According to r2SCAN meta-GGA, Na<sub>4</sub>Li<sub>7</sub>Cu<sub>3</sub>SnTe<sub>9</sub> [C222<sub>1</sub>] has a unit cell volume (96 atoms) of 2404 Å³.
According to optB88-vdW, Na<sub>2</sub>Li<sub>2</sub>CaBi<sub>2</sub> [R-3m] has a conventional cell volume (hexagonal axes, 21 atoms) of 553.7 Å³ and a volume per atom of 26.37 Å³.
At the r2SCAN meta-GGA level, Pd7Ag [Fm-3m] shows a unit cell volume of 485.9 Å³ and a number of atoms in the cell of 32.
According to rev-vdW-DF2, RbLiSnO<sub>2</sub> [C2/m] has a conventional cell volume (20 atoms) of 377.8 Å³ and a volume per atom of 18.89 Å³.
According to PET-OMAD-S (machine-learned potential), tetragonal Mo<sub>2</sub>B has a unit cell volume of 143.3 Å³ and a number of formula units Z of 4.
At the CHGNet 0.3.0 (machine-learned potential) level, TiCrAs [P-62m] shows a volume of the unit cell of 129.8 Å³, a number of formula units Z of 3 and a volume per atom of 14.42 Å³.
According to r2SCAN+rVV10, Ni5AsSe2 [I4/mmm] has a volume of the unit cell (Z = 2) of 230.2 Å³ and a volume per atom of 14.39 Å³.
At the vdW-DF2 level, TlPbI<sub>3</sub> [Cmcm] shows a conventional cell volume (20 atoms) of 930.0 Å³ and a volume per atom of 46.50 Å³.
At the DFT (PBEsol) level, PdAg<sub>2</sub> [P-3m1] shows a conventional cell volume of 47.48 Å³, a number of formula units Z of 1 and a volume per atom of 15.83 Å³.
According to DFT (PBEsol), BeZnGe<sub>2</sub>As<sub>4</sub> [I-42m] has a cell volume (Z = 2) of 335.2 Å³.
At the r2SCAN meta-GGA level, CaPd2Ge2 [I4/mmm] shows a unit-cell volume of 187.6 Å³ and a number of formula units Z of 2.
At the PET-OMAD-S (machine-learned potential) level, PbSi<sub>3</sub>CGe<sub>3</sub> [P3m1] shows a conventional cell volume of 163.7 Å³ and a number of atoms in the cell of 8.
According to r2SCAN meta-GGA, In<sub>2</sub>Al<sub>3</sub>P<sub>4</sub>As [R3m] has a unit cell volume (hexagonal axes) of 690.1 Å³ and a number of atoms in the cell of 30.
At the r2SCAN meta-GGA level, BaLa<sub>2</sub>BC<sub>2</sub>O [Cmcm] shows a unit cell volume of 513.8 Å³, a number of formula units Z of 4 and a volume per atom of 18.35 Å³.
According to r2SCAN meta-GGA, Hf<sub>2</sub>TaC [P-3m1] has a unit cell volume of 67.16 Å³ and a number of atoms in the cell of 4.
At the DFT (PBEsol) level, Mo<sub>2</sub>GeSi<sub>3</sub> [Amm2] shows a volume of the conventional unit cell of 164.3 Å³, a number of formula units Z of 2 and a volume per atom of 13.69 Å³.
According to r2SCAN+rVV10, CsHBrCl [Ima2] has a conventional cell volume of 501.8 Å³ and a number of atoms in the cell of 16.
At the r2SCAN+rVV10 level, GaB<sub>2</sub>N<sub>2</sub>P [Amm2] shows a unit-cell volume of 313.2 Å³ and a number of formula units Z of 4.
According to DFT (PBEsol), V4Pd [I4/mmm] has a cell volume of 133.0 Å³ and a number of atoms in the cell of 10.
At the DFT (PBEsol) level, Ca<sub>3</sub>LaNP<sub>2</sub> [Immm] shows a unit cell volume of 326.6 Å³ and a number of formula units Z of 2.
At the r2SCAN+rVV10 level, LiAgAl<sub>2</sub>Te<sub>4</sub> [Pm] shows a unit-cell volume (Z = 1) of 231.0 Å³ and a volume per atom of 28.87 Å³.
At the HSE06 hybrid DFT level, SbGa<sub>3</sub>Se<sub>4</sub>Te<sub>2</sub> [Cm] shows a conventional cell volume (Z = 2) of 608.8 Å³ and a volume per atom of 30.44 Å³.
According to WC, AgCuHgSnS<sub>4</sub> [I-4] has a volume of the unit cell (Z = 2) of 363.5 Å³.
At the r2SCAN meta-GGA level, Al<sub>2</sub>SeS [Pmn2<sub>1</sub>] shows a unit cell volume (8 atoms) of 199.0 Å³.
At the DFT-LDA level, NiCu<sub>3</sub> [Fm-3m] shows a cell volume V of 170.8 Å³ and a number of formula units Z of 4.
At the r2SCAN meta-GGA level, La<sub>4</sub>IrPt [C2/c] shows a conventional cell volume of 768.2 Å³, a number of atoms in the cell of 24 and a volume per atom of 32.01 Å³.
According to r2SCAN+rVV10, Sn<sub>2</sub>Ge<sub>4</sub>Te<sub>7</sub> [R-3m] has a unit cell volume (hexagonal axes) of 1122 Å³ and a number of atoms in the cell of 39.
According to PET-MAD-S 1.6+D3(BJ) (machine-learned potential), AgCuCdSnS4 [I-4] has a cell volume of 358.7 Å³ and a number of atoms in the cell of 16.
According to vdW-DF-cx, TlInP<sub>2</sub>Se<sub>6</sub> [P-1] has a cell volume V of 517.8 Å³, a number of atoms in the cell of 20 and a volume per atom of 25.89 Å³.
According to r2SCAN+rVV10, tongbaite (Cr<sub>3</sub>C<sub>2</sub>) has a cell volume V (20 atoms) of 176.8 Å³.
According to DFT (PBEsol), W<sub>2</sub>NbMo<sub>5</sub> [C2/m] has a volume of the conventional unit cell (16 atoms) of 250.3 Å³.
According to DFT (PBEsol), In3GaSbBi3 [Pmm2] has a conventional cell volume (Z = 1) of 222.7 Å³.